DFT results

Calculations on La6Pt4Bi [Cmcm, orthorhombic] with Meep, on r2SCAN yield an image contrast of the mask's dense lines of 93.8 % and a mask ΔBF between two pitches of 12.8 nm.